DFT results

trigonal Ti3PO2 (space group P-3m1) by r2SCAN meta-GGA -> logarithmic derivative of the magnetic moment with respect to volume 4.83, modulus of hydrostatic compression 163 GPa
orthorhombic Pd3Te2 (space group Cmcm), (110) face, slab thickness = 11.1 Å by DFT-LDA (remark: doubtful) -> average DOS within approximately ±0.2 eV of the Fermi level 0.507 states/eV per atom
PbCl2-type CaF2, (100) face, terminated by F over F and 2 Ca, from the bulk band edges by r2SCAN meta-GGA -> surface IP 8.75 eV; vs experimental value: CaF2 (Fm-3m): surface ionisation energy 11.96 eV (printed as work function, counted from valence band top)
Ca2MgSn3Te6 (space group C2/m) by r²SCAN+rVV10 -> Pugh's ratio B/G 1.72, longitudinal elastic wave velocity (vl) 3.78 km/s, shear wave velocity 2.16 km/s, average sound velocity 2.40 km/s, Debye temperature θD 227 K, theoretical minimum κL 0.45 W/(m·K)
Au3Ga (space group R3) by DFT-LDA (remark: doubtful: it includes the strain energy of another functional's geometry) -> formation enthalpy -0.07 eV per atom
tetragonal GaPtPd2 (space group P4/mbm) by r2SCAN meta-GGA -> CIELAB lightness 82, CIE a* -1, CIE b* 2, chroma C* 2
tetragonal Nb5SiB2 (space group I4/mcm) by r2SCAN meta-GGA -> ratio of absorption cross-section to particle volume for a small sphere suspended in water at wavelengths of 400 to 700 nm 12 μm²/μm³, ratio of absorption cross-section to particle volume for a small sphere suspended in water at wavelengths of 700 to 1350 nm 4.3 μm²/μm³
Ba2LaBiO6 (space group Fm-3m) by HSE06 hybrid DFT -> calculated smallest direct band-gap energy Eg,dir 4.06 eV, calculated band gap with SOC 3.73 eV, calculated minimum direct band gap with spin-orbit coupling 4.10 eV; vs experimental value: Ba2LaBiO6 (monoclinic double perovskite, C2/m): optical gap 1.77 eV (powder, diffuse reflectance); Ba2LaBiO6 (phase not stated): optical gap 1.77 eV (powder, diffuse reflectance)
amorphous Ta–Zr–Nb–O (21.3 at.% Ta, 6.8 at.% Zr, 1.5 at.% Nb and 70.5 at.% O) by r²SCAN+rVV10 (remark: a learned potential made the glass; this method failed its lab check; its conductivities tend to be low) -> Allen–Feldman κ at 600 K 0.826 W/(m·K)
tetragonal Ga2RhMn (space group P4/mmm) by r2SCAN meta-GGA -> imaginary dielectric function ε2 (interband only) at 3 eV 12, imaginary dielectric function ε2 (interband only) at 5 eV 8.3
orthorhombic Ca5Ge3H (space group Fmmm) by DFT (PBEsol) -> average DOS within approximately ±0.4 eV of the Fermi level 0.484 states/eV per atom
rhombohedral Lu2AsBi (space group R-3m), (0001) biaxial strain, ε = +1.2% by DFT (PBEsol) -> average DOS within approximately ±0.2 eV of the Fermi level 0.181 states/eV per atom, average band velocity magnitude at EF 7.096 10⁵ m/s, strain energy Es 2.393 meV/atom, average in-plane normal stress (+ tensile, − compressive) 1.297 GPa